Simulation summary

r2SCAN+rVV10 predicts that Ga3Al5 (Im-3m) has a volume per atom of 16.3 Å³/atom. DFT (PBE) predicts that lanthanum mononitride (P63/mmc) has a net magnetic moment μ of 0.00 μB per atom.